Simulation summary

| Crystal | Space group | Method | Static dielectric constant |
|---|---|---|---|
| MgMo2O6 | P21/c | DFT-HSE06 | 19.1 |